Simulation summary

## MgZn2-type Ru₂Sc
PET-OMat-S (machine-learned potential) results
unit cell volume: 196.9 Å³
number of atoms in the cell: 12
volume per atom: 16.40 Å³

## Cd₂AsSe₄F (space group P1)
r2SCAN+rVV10 results
cell volume: 2054 Å³
number of atoms in the cell: 80